## Ir2WTe6 (P-1)
PET-MAD, harmonic, on a structure that the potential relaxed and DFT didn't results
ratio of the lowest phonon gap's upper edge to its lower (1 if there is no gap) by a learned potential: 1.07
zero-point energy by a learned potential: 22.7 meV per atom
vibrational entropy at 298 K by a learned potential: 369.0 J/(mol K)

## Tl2In4GeSe8 (P4)
a learned potential, harmonic, on a structure that the potential relaxed and DFT didn't results
ratio of the lowest phonon gap's upper edge to its lower (1 if there is no gap) by a learned potential: 1.17
zero-point energy by a learned potential: 21.6 meV per atom
vibrational entropy at 298 K by a learned potential: 672 J/(mol K)

## Ca24Sn3TeO32 (Pm-3m)
a learned potential, harmonic, on a structure that the potential relaxed and DFT didn't results
ratio of the lowest phonon gap's upper edge to its lower (1 if there is no gap) by a learned potential: 1
zero-point energy by a learned potential: 57.9 meV per atom
vibrational entropy at 298 K by a learned potential: 1182 J/(mol K)

## V2W (Fmmm)
a learned potential, harmonic, on a structure that the potential relaxed and DFT didn't results
ratio of the lowest phonon gap's upper edge to its lower (1 if there is no gap) by a learned potential: 1
zero-point energy by a learned potential: 36.8 meV per atom
vibrational entropy at 298 K by a learned potential: 85.2 J/(mol K)

## BiAlRuTe5 (Pmn21)
PET-MAD, harmonic, on a structure that the potential relaxed and DFT didn't results
ratio of the lowest phonon gap's upper edge to its lower (1 if there is no gap) by a learned potential: 1
zero-point energy by a learned potential: 25.1 meV per atom
vibrational entropy at 298 K by a learned potential: 327.2 J/(mol K)

## CaIr2O5 (Pnnm)
PET-OMat, harmonic, on a structure that the potential relaxed and DFT didn't results
ratio of the lowest phonon gap's upper edge to its lower (1 if there is no gap) by a learned potential: 1.02
zero-point energy by a learned potential: 69.7 meV per atom
vibrational entropy at 298 K by a learned potential: 144.8 J/(mol K)

## CuCoB2O5 (C2/c)
PET-OMat, harmonic, on a structure that the potential relaxed and DFT didn't results
ratio of the lowest phonon gap's upper edge to its lower (1 if there is no gap) by a learned potential: 1.03
zero-point energy by a learned potential: 95.8 meV per atom
vibrational entropy at 298 K by a learned potential: 137.7 J/(mol K)

## Hf3SnO8 (C2/c)
a learned potential, harmonic, on a structure that the potential relaxed and DFT didn't results
ratio of the lowest phonon gap's upper edge to its lower (1 if there is no gap) by a learned potential: 1
zero-point energy by a learned potential: 68.8 meV per atom
vibrational entropy at 298 K by a learned potential: 229 J/(mol K)

## Rh2OS2 (Pbcn)
PET-MAD, harmonic, on a structure that the potential relaxed and DFT didn't results
ratio of the lowest phonon gap's upper edge to its lower (1 if there is no gap) by a learned potential: 1.21
zero-point energy by a learned potential: 56.6 meV per atom
vibrational entropy at 298 K by a learned potential: 100.5 J/(mol K)

## TiCo2Be (Fm-3m)
a learned potential, harmonic, on a structure that the potential relaxed and DFT didn't results
ratio of the lowest phonon gap's upper edge to its lower (1 if there is no gap) by a learned potential: 1.04
zero-point energy by a learned potential: 53.6 meV per atom
vibrational entropy at 298 K by a learned potential: 82.4 J/(mol K)

## MgSi3 (P21/m)
PET-MAD, harmonic, on a structure that the potential relaxed and DFT didn't results
ratio of the lowest phonon gap's upper edge to its lower (1 if there is no gap) by a learned potential: 1
zero-point energy by a learned potential: 54.7 meV per atom
vibrational entropy at 298 K by a learned potential: 84.4 J/(mol K)

## ordered Ti2NbGa0.5Al0.5H (C2)
a learned potential, harmonic, on a structure that the potential relaxed and DFT didn't results
ratio of the lowest phonon gap's upper edge to its lower (1 if there is no gap) by a learned potential: 2.86
zero-point energy by a learned potential: 78.4 meV per atom
vibrational entropy at 298 K by a learned potential: 112.5 J/(mol K)

## AuGeNbO5 (P3)
PET-MAD, harmonic, on a structure that the potential relaxed and DFT didn't results
ratio of the lowest phonon gap's upper edge to its lower (1 if there is no gap) by a learned potential: 1.01
zero-point energy by a learned potential: 66.5 meV per atom
vibrational entropy at 298 K by a learned potential: 160.0 J/(mol K)

## Ba3FeTiN4 (C2/m)
PET-OMat, harmonic, on a structure that the potential relaxed and DFT didn't results
ratio of the lowest phonon gap's upper edge to its lower (1 if there is no gap) by a learned potential: 1.05
zero-point energy by a learned potential: 49.8 meV per atom
vibrational entropy at 298 K by a learned potential: 263.7 J/(mol K)

## Na3Mg6ScP6O24 (R-3c), element: Mg
a learned potential, harmonic, on a structure that the potential relaxed and DFT didn't results
ratio of the lowest phonon gap's upper edge to its lower (1 if there is no gap) by a learned potential: 1.01
zero-point energy by a learned potential: 90.1 meV per atom
vibrational entropy at 298 K by a learned potential: 612 J/(mol K)
mean frequency of Mg's vibrations by a learned potential: 280 cm⁻¹
root-mean-square displacement of Mg along one axis at 298 K by a learned potential: 0.167 Å

## Sr3SnO4 (R3m)
PET-MAD, harmonic, on a structure that the potential relaxed and DFT didn't results
ratio of the lowest phonon gap's upper edge to its lower (1 if there is no gap) by a learned potential: 1.11
zero-point energy by a learned potential: 41.6 meV per atom
vibrational entropy at 298 K by a learned potential: 228.8 J/(mol K)